## RaBa23Bi15O60(NO4) (space group R3m)
r²SCAN results
cell volume V (hexagonal axes): 5697 Å³
number of formula units Z: 3

## TlInCr2O8 (space group P-3m1)
r²SCAN results
cell volume V: 203.6 Å³
number of formula units Z: 1

## rubidium platinum fluoride (RbPtF6) (space group R-3m)
GGA-PBEsol results
remark: doubtful: the cell's symmetry or starting geometry may have kept it from a lower structure
cell volume V (hexagonal axes, Z = 3): 397.3 Å³

## wurtzite ZnTe (space group P63mc)
SevenNet-l3i5 (machine-learned potential) results
cell volume V (Z = 2): 118.7 Å³
volume per atom: 29.66 Å³

## rubidium plutonium vanadium chloride (RbPuVCl6) (space group P-31c)
r²SCAN+U+rVV10 results
cell volume V: 562.7 Å³
number of formula units Z: 2

## cadmium gallium chloride (CdGa2Cl4) (space group Pbam)
r²SCAN+rVV10 results
cell volume V (Z = 2): 373.0 Å³
volume per atom: 26.64 Å³

## vanadium silicide (VSi) (space group P2_13)
PET-OMat-S (machine-learned potential) results
cell volume V (Z = 4): 107.2 Å³

## K4TiSiAs4 (space group I222)
r²SCAN+rVV10 results
cell volume V: 584.6 Å³
number of atoms in the cell: 20